Crystal & Space group & System & Method & Remark & Result & lab value \\
\hline
K$_{3}$Ge(OH)S$_{3}$·H$_{2}$O & P$\bar{1}$, no. 2 & missing O atom (v$_{O}$), Wyckoff position 2i (0.46, 0.51, 0.21), chemical potentials set by the decomposition products & r2SCAN with HSE06 band edges & further charges may be stable & defect formation energy at the valence band maximum (q = +2) -1.11 eV; defect formation energy at the valence band maximum (q = +1) 0.94 eV; defect formation energy at the valence band maximum (q = 0) 1.24 eV & - \\
Ta$_{6}$NbRu$_{5}$ & Immm, no. 71 & - & r2SCAN & - & abs. cross section per particle volume (small sphere in water, 400–700 nm) 8.5 μm²/μm³; abs. cross section per particle volume (small sphere in water, 700–1350 nm) 4.0 μm²/μm³ & - \\
MgPt5Ag2 & I4/mmm & - & r2SCAN & - & DOS at the Fermi level (SOC included) 0.81 per eV per atom & - \\
CaWSbO6 & C2/c & - & r2SCAN+U shifted to the HSE06 gap & - & computed E$_{onset}$ − E$_{g}$ 0.25 eV; direct optical absorption onset E$_{onset}$ at 10 μm⁻¹ 2.28 eV; limiting efficiency of a 0.5-micrometre-thick solar cell based on the direct absorption spectrum 16.9 % & - \\
Sc$_{2}$V$_{2}$O$_{7}$ & C2/m, no. 12 & - & r2SCAN+U & - & formation energy per atom -3.13 eV per atom & - \\
AlInSe$_{4}$ & C2/m, no. 12 & - & optPBE-vdW & - & formation energy per atom -0.50 eV per atom & - \\
Rb$_{3}$NaTh$_{3}$S$_{8}$ & R$\bar{3}$m, no. 166 & - & r2SCAN + spin-orbit coupling & - & valence-band spin-splitting energy 0.00 meV; coefficient α of the SOC-induced valence-band spin splitting 0.00 eV Å; CB spin splitting 0.00 meV; conduction-band spin-splitting coefficient α 0.00 eV Å & - \\
K2AlF6 & - & (10-10) film, about 10 Å thick (on the ordered crystal's own axes), with Cs for the outermost K & LDA & - & DOS near E$_{F}$ (about ±0.2 eV) 1.414 states/eV per atom & - \\
Mo2TiVO8 & Cmmm & - & PET-OMat-S (machine-learned potential) & not the ground state; doubtful: it relaxed to a cell whose proportions differ from the given one's by over 8% & volume 11.2 Å³/atom & - \\
Mg$_{4}$AuGa & P4/mmm, no. 123 & - & r2SCAN & - & wavelength of the dip in reflectivity 520 nm; R at the reflectance dip 46 % & - \\
scheelite-type ScVO4 & I41/a & N on O's site, in the growth that favours it most & r2SCAN with HSE06 band edges & further charges may be stable & defect formation energy at the valence band maximum (q = +3) -1.71 eV; defect formation energy at the valence band maximum (q = +1) 1.73 eV; defect formation energy at the valence band maximum (q = 0) 3.70 eV; defect formation energy at the valence band maximum (q = -1) 5.54 eV & - \\
rhombohedral Bi$_{3}$Se$_{4}$(0001) grown on cubic La$_{2}$Hf$_{2}$O$_{7}$(110) & - & - & r2SCAN+rVV10 & - & smallest cross-interface atomic separation 2.98 Å; interface dipole (ID) 0.02 eV & - \\
Hf2Au on CdS(10-10) & - & - & r2SCAN with HSE06 band edges & this method failed its lab check & barrier height Φ$_{Bn}$ 0.30 eV; barrier height Φ$_{Bp}$ 1.86 eV & - \\
MnCo$_{3}$Zn$_{2}$ & Cmmm, no. 65 & - & r2SCAN & - & avg. Bader vol. (Mn) 10.9 Å3; avg. Bader vol. (Co) 12.3 Å3; avg. Bader vol. (Zn) 11.6 Å3 & - \\
BaSnO$_{3}$ & Pnma, no. 62 & - & r2SCAN & - & computed energy band gap 2.92 eV & BaSnO3 (perovskite, Pm-3m): band gap = 3.1 eV \\
MgGa4O7 & C2/c & - & r2SCAN & - & phonon free energy F$_{ph}$(50 K) 73 meV/atom; phonon free energy F$_{ph}$(100 K) 71 meV/atom; phonon free energy F$_{ph}$(200 K) 63 meV/atom; phonon free energy F$_{ph}$(298 K) 47 meV/atom; phonon free energy F$_{ph}$(600 K) -34 meV/atom; phonon free energy F$_{ph}$(1000 K) -197 meV/atom & - \\
Fe$_{3}$CoPt$_{12}$ & P4/mmm, no. 123 & - & r2SCAN & - & volume 14.6 Å³/atom & - \\
ZnGaAlO4 & Imma & N on O's site, site 8i at 0.23 0.25 0.02 & r2SCAN with HSE06 band edges & - & E$_{ZPL}$ (electron capture, initial charge 0) 2.92 eV; lattice relaxation energy for electron capture by the 0 charge state 1.07 eV; average phonon energy for electron capture in charge state 0 67 meV; lower bound on the Huang–Rhys factor S for electron capture in charge state 0 15.9; classical electron capture barrier ΔE$_{b}$ (initial charge 0) 0.81 eV; emission peak energy for radiative electron capture in charge state 0 1.85 eV & - \\
MgAlInSe$_{4}$ & Imma, no. 74 & - & PBEsol & - & formation energy per atom -0.82 eV per atom & - \\
CsLuHgTe$_{3}$ & Cmcm, no. 63 & - & r2SCAN+rVV10 & - & formation energy per atom -1.12 eV per atom & - \\
CaAmV$_{2}$O$_{8}$ & I$\bar{4}$m2, no. 119 & - & r2SCAN & - & avg. Bader charge (Ca) 1.64 e; avg. Bader charge (Am) 2.53 e; avg. Bader charge (V) 2.26 e; avg. Bader charge (O) -1.09 e & - \\
4H-SiC & - & missing C atom (v$_{C}$), Wyckoff position 2a (0, 0, 0.19) & HSE06 & further charges may be stable & no-phonon line energy for hole trapping by the defect in charge state +1 1.66 eV; E$_{rel}$ (h⁺ capture at q = +1) 0.62 eV; average phonon energy for hole capture in charge state +1 60 meV; Huang–Rhys factor S (lower bound, hole capture, q = +1) 10.3; ΔE$_{b}$ (classical, nonradiative hole capture, q = +1) 0.44 eV; E$_{em}$ (radiative h⁺ capture, initial charge +1) 1.04 eV & - \\
CuAgAlFeS$_{4}$ & I$\bar{4}$, no. 82 & m/n superlattice, m = 1, n = 1 & PBEsol+DMFT & not the ground state & computed energy band gap 0.00 eV & - \\
Ti$_{4}$RhPd & Cmmm, no. 65 & - & r2SCAN & - & Ti 3d PDOS at E$_{F}$ (states/eV/Ti atom) 0.62; Rh 4d PDOS at E$_{F}$ (states/eV/Rh atom) 0.37; Pd 4d PDOS at E$_{F}$ (states/eV/Pd atom) 0.35 & - \\